Computed values

compound; space group; theory; remark; result
BaSrMgP2; Cmc21, No. 36; r2SCAN and r2SCAN+rVV10; signs depend on the cell's orientation; "electro-optic tensor element r33 4.17 pm/V; electro-optic tensor element r42 -1.90 pm/V; electro-optic tensor element r13 -1.59 pm/V; electro-optic tensor element r23 -1.44 pm/V; electro-optic tensor element r51 -1.08 pm/V"
GeSiON2; P21, No. 4; DFT-r2SCAN; signs depend on the cell's orientation; "electro-optic tensor element r22 -0.86 pm/V; electro-optic tensor element r32 0.74 pm/V; electro-optic tensor element r61 0.64 pm/V; electro-optic tensor element r12 0.55 pm/V; electro-optic tensor element r43 0.48 pm/V; electro-optic tensor element r52 0.37 pm/V"
tetragonal lutetium pyrogermanate; -; DFT-r2SCAN; signs depend on the cell's orientation; electro-optic tensor element r41 0.08 pm/V
K2S2; P-62m; r2SCAN and r2SCAN+rVV10; signs depend on the cell's orientation; electro-optic tensor element r11 -0.02 pm/V
Mg2(AsO4)F; Cc; DFT-r2SCAN; signs depend on the cell's orientation; "electro-optic tensor element r11 -0.58 pm/V; electro-optic tensor element r33 -0.28 pm/V; electro-optic tensor element r23 -0.26 pm/V; electro-optic tensor element r21 -0.24 pm/V; electro-optic tensor element r13 -0.22 pm/V; electro-optic tensor element r31 -0.17 pm/V"
MgBeSn2As4; I-4; r2SCAN and r2SCAN+rVV10; signs depend on the cell's orientation; "electro-optic tensor element r63 -1.94 pm/V; electro-optic tensor element r41 -1.58 pm/V; electro-optic tensor element r51 -1.14 pm/V; electro-optic tensor element r13 -1.06 pm/V"
ZnIn2Te4; I-4; r2SCAN and r2SCAN+rVV10; signs depend on the cell's orientation; "electro-optic tensor element r63 5.69 pm/V; electro-optic tensor element r41 5.17 pm/V; electro-optic tensor element r51 0.56 pm/V; electro-optic tensor element r13 0.37 pm/V"
Ca8N4Se; F-43m, No. 216; DFT-r2SCAN; signs depend on the cell's orientation; electro-optic tensor element r41 3.33 pm/V